Calculated properties

[G0W0@HSE06 with spin-orbit coupling] SnTe [R-3m], start: HSE06: classification margin from one-shot GW = 0.00 eV, signed inversion gap at the G0W0 level (negative when bands are inverted) = 0.00 eV, persistent inversion energy in the single-shot GW approximation = 0.00 eV